Computed values

With MACE-MPA-0 (machine-learned potential), we obtain for double perovskite Ba2LuBiO6 a cell volume V (40 atoms) of 638.3 Å³.